Nb14MoRh (space group P4/mmm) | DFT (r2SCAN) | interband contribution to ε2 at 3 eV 18 | interband contribution to ε2 at 5 eV 17